First-principles data

Formula & Space group & Functional & Result \\
\hline
La2PtGe2 & I41md & r2SCAN meta-GGA & cell volume 994.0 Å³; number of atoms in the cell 40 \\
Ni$_3$Sb & Pm-3m & HSEsol & cell volume (4 atoms) 48.38 Å³ \\
TlSb2 & P6/mmm & DFT (PBEsol) & cell volume 82.34 Å³; number of atoms in the cell 3 \\
Sb & Im-3m & DFT (PBE) & cell volume (2 atoms) 54.54 Å³ \\